Computed values

* ZnAl2S4 [I-4]: GGA-PBEsol unit-cell volume (Z = 2) 285.0 Å³
* Ga4BAs5 [R3m, rhombohedral]: r²SCAN unit-cell volume (hexagonal axes) 628.6 Å³, number of formula units Z 3
* Sr3Fe2PbO9 [P-3m1, trigonal]: SevenNet-l3i5 (machine-learned potential) unit-cell volume 198.5 Å³, number of formula units Z 1
* tetragonal strontium stannate: GGA-PBEsol unit-cell volume (Z = 4) 263.8 Å³, volume per atom 13.19 Å³
* Hg2Si2Sb3P [C2]: r2SCAN+rVV10 unit-cell volume 437.4 Å³, number of formula units Z 2, volume per atom 27.34 Å³
* magnesium zirconate [R32, rhombohedral]: PBEsol+U unit-cell volume (hexagonal axes) 373.2 Å³, number of formula units Z 6, volume per atom 12.44 Å³
* LiBa2AgP2 [P-6m2, hexagonal]: HSE unit-cell volume (Z = 1) 154.7 Å³
* Zr4CoAu [I422, tetragonal]: PET-MAD-S 1.6 (machine-learned potential) unit-cell volume 237.4 Å³, number of formula units Z 2, volume per atom 19.78 Å³